At the PBEsol+DMFT level, MgTiZn (P4/nmm) shows a γ of 5.478 mJ/(mol K²). At the r²SCAN level, SrZn3Ga2 (C2/m) shows a distance to the convex hull of 68 meV/atom, a cohesive energy E_c of 2.29 eV per atom, a Fermi-level density of states of 0.32 per eV per atom, a Sommerfeld constant without mass enhancement of 4.50 mJ/(mol K²) and a theoretical density of 6.00 g/cm^3. At the PBEsol+DMFT level, RuAg2Cu3 (P3m1) shows a γ of 14.370 mJ/(mol K²). At the r²SCAN level, amorphous W61Si39 (remark: a learned potential made the glass) shows a DOS(E_F) of 0.49 per eV per atom and a bare band specific-heat coefficient γ_b of 1.4 ×10⁻⁴ k_B/K per atom.